Simulation summary

| Compound | Space group | Method | Result |
|---|---|---|---|
| KCm₂NbO₆ | C2/m | r2SCAN | total magnetic moment 0.00 μB per formula unit |
| CeAl₂CmO₆ | Imm2 | r²SCAN+U | total magnetic moment 6 μB per formula unit; volume magnetization μ0M 0.66 T |
| CaCm₂Te₄ | P2/m | r²SCAN+rVV10 | total magnetic moment 0.00 μB per formula unit |